Formula & Space group & Functional & Shortest Pd nearest-neighbour distance [angstrom] & Maximum first-shell bond length around palladium [angstrom] \\
\hline
PdAgBr6 & C2/m & r2SCAN+D3(BJ) & 2.492 & 2.510 \\